Computed values

Formula & Symmetry & Theory & Result \\
\hline
Hf2TaFe & P4/mmm & r²SCAN & zz component of the Hf electric-field-gradient tensor in its principal axis system 1.18 ×10²¹ V/m²; electric field gradient asymmetry η at the hafnium nucleus 0.00; absolute value of the nuclear quadrupole coupling constant of hafnium 96.3 MHz; highest zero-field quadrupole resonance frequency of the Hf nuclei 20.6 MHz; zz component of the Ta electric-field-gradient tensor in its principal axis system 4.14 ×10²¹ V/m²; electric field gradient asymmetry η at the tantalum nucleus 0.00 \\
CrPt6Al & P4/mmm & r²SCAN & calculated E$_g$ (with SOC) 0.00 eV \\